{"formula": "CuGaSeS", "sg": "Cc", "xc": "DFT (r2SCAN)", "unit cell volume [Å³]": 322.1, "number of atoms in the cell": 16, "volume per atom [Å³]": 20.13}
{"formula": "NaInF2Cl2", "sg": "P4/mmm", "xc": "hybrid DFT (HSE06)", "unit cell volume (Z = 1) [Å³]": 139.1, "volume per atom [Å³]": 23.18}
{"formula": "La₂Co₂I", "sg": "P6₃/mmc", "xc": "DFT (PBE)", "unit cell volume [Å³]": 256.2, "number of atoms in the cell": 10}
{"formula": "K₂Mn₃Cd₅P₆", "sg": "R3m", "xc": "r2SCAN+rVV10", "unit cell volume (hexagonal axes, Z = 3) [Å³]": 1081}
{"formula": "LaYAl2O6", "sg": "I-42m", "xc": "DFT (PBE)", "unit cell volume [Å³]": 214.9, "number of atoms in the cell": 20}
{"formula": "TiZr₆Bi", "sg": "P3", "xc": "r2SCAN+D3(BJ)-ATM", "unit cell volume (Z = 3) [Å³]": 534.1}
{"formula": "ordered TiSi₀.₅Ge₀.₅", "sg": "C2/m", "xc": "DFT (PBE)", "unit cell volume [Å³]": 124.0, "number of atoms in the cell": 8}
{"formula": "Li3AgGe2O6", "sg": "P21", "xc": "DFT (PBEsol)", "unit cell volume [Å³]": 285.7, "number of formula units Z": 2, "volume per atom [Å³]": 11.90}
{"formula": "Na₂CoAlO₄", "sg": "Imma", "xc": "DFT (r2SCAN)", "unit cell volume (Z = 4) [Å³]": 292.5}
{"formula": "LaCu2GaGe", "sg": "P4/nmm", "xc": "DFT (r2SCAN)", "unit cell volume [Å³]": 180.9, "number of atoms in the cell": 10}
{"formula": "ordered Mg₀.₅Zn₀.₅O", "sg": "R3̄m", "xc": "PW91", "unit cell volume (hexagonal axes) [Å³]": 117.9, "number of atoms in the cell": 12, "volume per atom [Å³]": 9.825}
{"formula": "Sr₂Ru₂Ge₂C", "sg": "C2/m", "xc": "DFT (r2SCAN)", "unit cell volume (Z = 2) [Å³]": 286.0}
{"formula": "Hf₃AgGa₂", "sg": "P4/mmm", "xc": "PET-OMat-S (machine-learned potential)", "unit cell volume [Å³]": 112.2, "number of atoms in the cell": 6}
{"formula": "TaSi₅C₂Ge₄", "sg": "Pm", "xc": "DFT (PBEsol)", "unit cell volume [Å³]": 192.4, "number of atoms in the cell": 12}
{"formula": "Tl4SeCl2", "sg": "I-42d", "xc": "r2SCAN+rVV10", "unit cell volume [Å³]": 841.4, "number of formula units Z": 4, "volume per atom [Å³]": 30.05}
{"formula": "MoRuP", "sg": "P6̄2m", "xc": "AM05", "unit cell volume [Å³]": 119.2, "number of formula units Z": 3}
{"formula": "MoAgNi₂", "sg": "I4/mmm", "xc": "PET-OMat-S (machine-learned potential)", "unit cell volume [Å³]": 107.8, "number of formula units Z": 2, "volume per atom [Å³]": 13.47}
{"formula": "Li₂In₄Bi₂SeS₃", "sg": "C2", "xc": "PET-OMAD-S (machine-learned potential)", "unit cell volume (24 atoms) [Å³]": 658.7, "volume per atom [Å³]": 27.44}
{"formula": "CdGeO₂", "sg": "Pnma", "xc": "DFT-LDA", "unit cell volume [Å³]": 228.4, "number of formula units Z": 4}
{"formula": "Ti₅Ta", "sg": "P1̄", "xc": "SevenNet-l3i5 (machine-learned potential)", "unit cell volume [Å³]": 104.4, "number of atoms in the cell": 6}
{"formula": "FeF₂", "sg": "P4₂/mnm", "xc": "PET-OMat-S (machine-learned potential)", "unit cell volume (Z = 2) [Å³]": 76.77}
{"formula": "NiRh₂Zn₃", "sg": "P4/mmm", "xc": "DFT (r2SCAN)", "unit cell volume [Å³]": 76.42, "number of atoms in the cell": 6}
{"formula": "Ir₄Ga₃Si", "sg": "P4/mmm", "xc": "PET-OMat-S (machine-learned potential)", "unit cell volume [Å³]": 113.5, "number of formula units Z": 1}
{"formula": "Tl₂Mo₃Te₃", "sg": "P6̄m2", "xc": "r2SCAN+rVV10", "unit cell volume (Z = 2) [Å³]": 438.4}
{"formula": "ordered Ba₀.₂₅Ca₀.₇₅Ge₂", "sg": "R32", "xc": "DFT (r2SCAN)", "unit cell volume (hexagonal axes, 36 atoms) [Å³]": 889.7, "volume per atom [Å³]": 24.71}
{"formula": "Na₂In₂GeS₆", "sg": "Cc", "xc": "DFT (r2SCAN)", "unit cell volume (44 atoms) [Å³]": 1131}
{"formula": "LaWB₄", "sg": "Pbam", "xc": "DFT (r2SCAN)", "unit cell volume (24 atoms) [Å³]": 278.2, "volume per atom [Å³]": 11.59}
{"formula": "MoO₂", "sg": "P6₃/mmc", "xc": "r2SCAN+rVV10", "unit cell volume (Z = 2) [Å³]": 67.26}
{"formula": "Ca₄Au₂AsP", "sg": "P2/m", "xc": "HISS", "unit cell volume [Å³]": 223.8, "number of formula units Z": 1}
{"formula": "SbSeBr", "sg": "P6₃mc", "xc": "r2SCAN+D3(BJ)", "unit cell volume [Å³]": 179.1, "number of formula units Z": 2}
{"formula": "ScTaRu₂", "sg": "Fm3̄m", "xc": "DFT (PBEsol)", "unit cell volume (Z = 4) [Å³]": 248.6}
{"formula": "zinc-blende GaP", "sg": "F-43m", "xc": "DFT (PBEsol)", "unit cell volume (8 atoms) [Å³]": 165.0}